DFT results

r2SCAN+D3 run on Nb3Se5Cl7 (space group No. 11) finished: cell volume V = 749.4 Å³, number of atoms in the cell = 30
r2SCAN+D3(BJ) run on Cu2RhBr6 (space group R-3) finished: unit cell volume (hexagonal axes, 27 atoms) = 640.5 Å³